Simulation summary

CuGa3As2Te2 (P-4m2), holes | r2SCAN with spin–orbit coupling (remark: The undoped crystal's own electrons and holes change the coefficient by 10 μV/K or more up to 10¹⁹ per cm³ at 600 K and up to 10¹⁹ at 900 K, and the second set's often at heavier doping and lower temperature too. Those values, of which some even have their sign reversed, hang on the gap, and on giving electrons and holes the same relaxation time. r2SCAN usually makes a gap too narrow. HSE06 gives these bands a gap of 0.80 eV) | S (900 K, doping 1e+18 cm⁻³) -146 μV/K | S (900 K, doping 1e+19 cm⁻³) 117 μV/K | S (900 K, doping 1e+20 cm⁻³) 265 μV/K | S (900 K, doping 1e+21 cm⁻³) 125 μV/K
Zr3Pd4Bi2Sb2 (I-42m), electrons | r2SCAN with spin–orbit coupling (remark: The undoped crystal's own electrons and holes change the coefficient by 10 μV/K or more up to 10¹⁸ per cm³ at 600 K and up to 10¹⁹ at 900 K, and the second set's often at heavier doping and lower temperature too. Those values hang on the gap, and on giving electrons and holes the same relaxation time. HSE06 gives these bands a gap of 0.78 eV) | S (900 K, doping 1e+18 cm⁻³) -148 μV/K | S (900 K, doping 1e+19 cm⁻³) -402 μV/K | S (900 K, doping 1e+20 cm⁻³) -320 μV/K | S (900 K, doping 1e+21 cm⁻³) -145 μV/K
silver zinc indium sulfide AgZn2InS4 (I-42m, No. 121), n-type carriers | r2SCAN with spin–orbit coupling | S (900 K, doping 1e+18 cm⁻³) -420 μV/K | S (900 K, doping 1e+19 cm⁻³) -229 μV/K | S (900 K, doping 1e+20 cm⁻³) -85 μV/K
Hg4CdTeSe4 (I-4m2), holes | r2SCAN with spin–orbit coupling (remark: The undoped crystal's own electrons and holes change the coefficient by 10 μV/K or more up to 10¹⁹ per cm³ at 300 K, up to 10²⁰ at 600 K and up to 10²⁰ at 900 K, and the second set's often at heavier doping and lower temperature too. Those values, of which some even have their sign reversed, hang on the gap, and on giving electrons and holes the same relaxation time. r2SCAN can close a real gap) | S (900 K, doping 1e+18 cm⁻³) -61 μV/K | S (900 K, doping 1e+19 cm⁻³) -42 μV/K | S (900 K, doping 1e+20 cm⁻³) 131 μV/K | S (900 K, doping 1e+21 cm⁻³) 106 μV/K
Na2AlO4H4Cl (P4/nmm, No. 129), p-type transport | HSE06 with spin–orbit coupling | S (900 K, doping 1e+18 cm⁻³) 815 μV/K | S (900 K, doping 1e+19 cm⁻³) 617 μV/K | S (900 K, doping 1e+20 cm⁻³) 419 μV/K | S (900 K, doping 1e+21 cm⁻³) 224 μV/K
barium zirconium titanium oxide Ba4ZrTi3O12 (I4mm, No. 107), n-type carriers | r2SCAN with spin–orbit coupling | S (900 K, doping 1e+18 cm⁻³) -697 μV/K | S (900 K, doping 1e+19 cm⁻³) -500 μV/K | S (900 K, doping 1e+20 cm⁻³) -307 μV/K | S (900 K, doping 1e+21 cm⁻³) -148 μV/K
Ge2As2Se5 (P-3m1, No. 164), n-type carriers | HSE06 with spin–orbit coupling | S (900 K, doping 1e+18 cm⁻³) -100 μV/K | S (900 K, doping 1e+19 cm⁻³) -388 μV/K | S (900 K, doping 1e+20 cm⁻³) -260 μV/K | S (900 K, doping 1e+21 cm⁻³) -128 μV/K
rock-salt CaO (Fm-3m), holes | r2SCAN with spin–orbit coupling | S (900 K, doping 1e+18 cm⁻³) 823 μV/K | S (900 K, doping 1e+19 cm⁻³) 625 μV/K | S (900 K, doping 1e+20 cm⁻³) 428 μV/K | S (900 K, doping 1e+21 cm⁻³) 241 μV/K
open-framework Si (Si24) (Cmcm), electrons | r2SCAN with spin–orbit coupling (remark: The undoped crystal's own electrons and holes change the coefficient by 10 μV/K or more up to 10¹⁹ per cm³ at 900 K, and the second set's often at heavier doping and lower temperature too. Those values hang on the gap, and on giving electrons and holes the same relaxation time. r2SCAN usually makes a gap too narrow. HSE06 gives these bands a gap of 1.03 eV) | S (900 K, doping 1e+18 cm⁻³) -265 μV/K | S (900 K, doping 1e+19 cm⁻³) -437 μV/K | S (900 K, doping 1e+20 cm⁻³) -256 μV/K | S (900 K, doping 1e+21 cm⁻³) -92 μV/K
C5H12CuIN2S (P-1), holes | r2SCAN with spin–orbit coupling (remark: The holes are so heavy that they may hop rather than move in bands, which the calculation assumes) | S (900 K, doping 1e+18 cm⁻³) 780 μV/K | S (900 K, doping 1e+19 cm⁻³) 582 μV/K | S (900 K, doping 1e+20 cm⁻³) 383 μV/K | S (900 K, doping 1e+21 cm⁻³) 180 μV/K
calcium vanadium fluoride CaVF7 (P2_1/m, No. 11), n-type carriers | HSE06 with spin–orbit coupling (remark: The electrons are so heavy that they may hop rather than move in bands, which the calculation assumes) | S (900 K, doping 1e+18 cm⁻³) -878 μV/K | S (900 K, doping 1e+19 cm⁻³) -679 μV/K | S (900 K, doping 1e+20 cm⁻³) -481 μV/K | S (900 K, doping 1e+21 cm⁻³) -281 μV/K
In2Se3 (Imm2), electrons | HSE06 with spin–orbit coupling | S (900 K, doping 1e+18 cm⁻³) -396 μV/K | S (900 K, doping 1e+19 cm⁻³) -208 μV/K | S (900 K, doping 1e+20 cm⁻³) -75 μV/K
barium indium tantalum oxide BaInTaO5 (C2/c, No. 15), p-type transport | HSE06 with spin–orbit coupling | S (900 K, doping 1e+18 cm⁻³) 784 μV/K | S (900 K, doping 1e+19 cm⁻³) 586 μV/K | S (900 K, doping 1e+20 cm⁻³) 388 μV/K | S (900 K, doping 1e+21 cm⁻³) 190 μV/K
cadmium oxalate (P2_1/c, No. 14), p-type transport | r2SCAN with spin–orbit coupling | S (900 K, doping 1e+18 cm⁻³) 826 μV/K | S (900 K, doping 1e+19 cm⁻³) 627 μV/K | S (900 K, doping 1e+20 cm⁻³) 429 μV/K | S (900 K, doping 1e+21 cm⁻³) 231 μV/K
K3HSe2O8 (C2/c), electrons | r2SCAN with spin–orbit coupling | S (900 K, doping 1e+18 cm⁻³) -573 μV/K | S (900 K, doping 1e+19 cm⁻³) -376 μV/K | S (900 K, doping 1e+20 cm⁻³) -189 μV/K | S (900 K, doping 1e+21 cm⁻³) -48 μV/K
SrGeOSe2 (P2_12_12_1, No. 19), p-type transport | r2SCAN with spin–orbit coupling | S (900 K, doping 1e+18 cm⁻³) 721 μV/K | S (900 K, doping 1e+19 cm⁻³) 523 μV/K | S (900 K, doping 1e+20 cm⁻³) 329 μV/K | S (900 K, doping 1e+21 cm⁻³) 158 μV/K
Na3AlH2P2O9 (C2/m, No. 12), p-type transport | HSE06 with spin–orbit coupling (remark: The holes are so heavy that they may hop rather than move in bands, which the calculation assumes) | S (900 K, doping 1e+18 cm⁻³) 810 μV/K | S (900 K, doping 1e+19 cm⁻³) 611 μV/K | S (900 K, doping 1e+20 cm⁻³) 413 μV/K | S (900 K, doping 1e+21 cm⁻³) 218 μV/K
La3(TeO6)(BO3) (P63), holes | r2SCAN with spin–orbit coupling (remark: The holes are so heavy that they may hop rather than move in bands, which the calculation assumes) | S (900 K, doping 1e+18 cm⁻³) 890 μV/K | S (900 K, doping 1e+19 cm⁻³) 691 μV/K | S (900 K, doping 1e+20 cm⁻³) 493 μV/K | S (900 K, doping 1e+21 cm⁻³) 295 μV/K
SrCaGaGeN (P21/m), electrons | r2SCAN with spin–orbit coupling (remark: The undoped crystal's own electrons and holes change the coefficient by 10 μV/K or more up to 10¹⁸ per cm³ at 300 K, up to 10²⁰ at 600 K and up to 10²⁰ at 900 K, and the second set's often at heavier doping and lower temperature too. Those values, of which some even have their sign reversed, hang on the gap, and on giving electrons and holes the same relaxation time. r2SCAN usually makes a gap too narrow. HSE06 gives these bands a gap of 0.49 eV) | S (900 K, doping 1e+18 cm⁻³) 102 μV/K | S (900 K, doping 1e+19 cm⁻³) 78 μV/K | S (900 K, doping 1e+20 cm⁻³) -136 μV/K | S (900 K, doping 1e+21 cm⁻³) -111 μV/K
yttrium scandium indium telluride Y2ScIn3Te6 (C2/m, No. 12), p-type transport | r2SCAN with spin–orbit coupling (remark: The undoped crystal's own electrons and holes change the coefficient by 10 μV/K or more up to 10¹⁹ per cm³ at 300 K, up to 10¹⁹ at 600 K and up to 10²⁰ at 900 K, and the second set's often at heavier doping and lower temperature too. Those values, of which some even have their sign reversed, hang on the overlap, and on giving electrons and holes the same relaxation time. r2SCAN can close a real gap. HSE06 gives these bands no gap) | S (900 K, doping 1e+18 cm⁻³) 3 μV/K | S (900 K, doping 1e+19 cm⁻³) 7 μV/K | S (900 K, doping 1e+20 cm⁻³) 42 μV/K
calcium magnesium copper phosphide Ca2Mg2CuP3 (P6_3/mmc, No. 194), p-type transport | r2SCAN with spin–orbit coupling (remark: The undoped crystal's own electrons and holes change the coefficient by 10 μV/K or more up to 10¹⁹ per cm³ at 900 K, and the second set's often at heavier doping and lower temperature too. Those values hang on the gap, and on giving electrons and holes the same relaxation time. r2SCAN usually makes a gap too narrow. HSE06 gives these bands a gap of 1.15 eV) | S (900 K, doping 1e+18 cm⁻³) 184 μV/K | S (900 K, doping 1e+19 cm⁻³) 391 μV/K | S (900 K, doping 1e+20 cm⁻³) 213 μV/K | S (900 K, doping 1e+21 cm⁻³) 45 μV/K
strontium gold antimonide Sr2AuSb (Fm-3m, No. 225), n-type carriers | HSE06 with spin–orbit coupling | S (900 K, doping 1e+18 cm⁻³) -103 μV/K | S (900 K, doping 1e+19 cm⁻³) -472 μV/K | S (900 K, doping 1e+20 cm⁻³) -322 μV/K | S (900 K, doping 1e+21 cm⁻³) -152 μV/K
beryllium tin nitride BeSnN2 (Pna2_1, No. 33), n-type carriers | r2SCAN with spin–orbit coupling | S (900 K, doping 1e+18 cm⁻³) -455 μV/K | S (900 K, doping 1e+19 cm⁻³) -262 μV/K | S (900 K, doping 1e+20 cm⁻³) -104 μV/K
LiInRh4O8 (F-43m), electrons | r2SCAN with spin–orbit coupling (remark: The undoped crystal's own electrons and holes change the coefficient by 10 μV/K or more up to 10¹⁸ per cm³ at 900 K, and the second set's often at heavier doping and lower temperature too. Those values hang on the gap, and on giving electrons and holes the same relaxation time. r2SCAN usually makes a gap too narrow. HSE06 gives these bands a gap of 2.36 eV) | S (900 K, doping 1e+18 cm⁻³) -503 μV/K | S (900 K, doping 1e+19 cm⁻³) -448 μV/K | S (900 K, doping 1e+20 cm⁻³) -263 μV/K | S (900 K, doping 1e+21 cm⁻³) -100 μV/K
potassium tin arsenide KSnAs (P6_3mc, No. 186), n-type carriers | HSE06 with spin–orbit coupling | S (900 K, doping 1e+18 cm⁻³) -533 μV/K | S (900 K, doping 1e+19 cm⁻³) -365 μV/K | S (900 K, doping 1e+20 cm⁻³) -231 μV/K | S (900 K, doping 1e+21 cm⁻³) -105 μV/K
actinium oxychloride (P4/nmm, No. 129), n-type carriers | HSE06 with spin–orbit coupling | S (900 K, doping 1e+18 cm⁻³) -551 μV/K | S (900 K, doping 1e+19 cm⁻³) -354 μV/K | S (900 K, doping 1e+20 cm⁻³) -170 μV/K
rhombohedral perovskite potassium niobium oxide, p-type transport | r2SCAN with spin–orbit coupling | S (900 K, doping 1e+18 cm⁻³) 855 μV/K | S (900 K, doping 1e+19 cm⁻³) 657 μV/K | S (900 K, doping 1e+20 cm⁻³) 458 μV/K | S (900 K, doping 1e+21 cm⁻³) 260 μV/K
Ba2Ta2O7 (Imma), holes | r2SCAN with spin–orbit coupling | S (900 K, doping 1e+18 cm⁻³) 792 μV/K | S (900 K, doping 1e+19 cm⁻³) 594 μV/K | S (900 K, doping 1e+20 cm⁻³) 396 μV/K | S (900 K, doping 1e+21 cm⁻³) 202 μV/K
WO5Se (Cc, No. 9), n-type carriers | HSE06 with spin–orbit coupling | S (900 K, doping 1e+18 cm⁻³) -812 μV/K | S (900 K, doping 1e+19 cm⁻³) -614 μV/K | S (900 K, doping 1e+20 cm⁻³) -415 μV/K | S (900 K, doping 1e+21 cm⁻³) -212 μV/K
defect chalcopyrite Al2HgS4, p-type transport | HSE06 with spin–orbit coupling | S (900 K, doping 1e+18 cm⁻³) 843 μV/K | S (900 K, doping 1e+19 cm⁻³) 644 μV/K | S (900 K, doping 1e+20 cm⁻³) 446 μV/K | S (900 K, doping 1e+21 cm⁻³) 247 μV/K
Ca11Si4O18S (I4/mmm, No. 139), p-type transport | r2SCAN with spin–orbit coupling | S (900 K, doping 1e+18 cm⁻³) 767 μV/K | S (900 K, doping 1e+19 cm⁻³) 568 μV/K | S (900 K, doping 1e+20 cm⁻³) 370 μV/K | S (900 K, doping 1e+21 cm⁻³) 175 μV/K
lithium triniobate (C2/c, No. 15), n-type carriers | HSE06 with spin–orbit coupling | S (900 K, doping 1e+18 cm⁻³) -734 μV/K | S (900 K, doping 1e+19 cm⁻³) -536 μV/K | S (900 K, doping 1e+20 cm⁻³) -338 μV/K | S (900 K, doping 1e+21 cm⁻³) -145 μV/K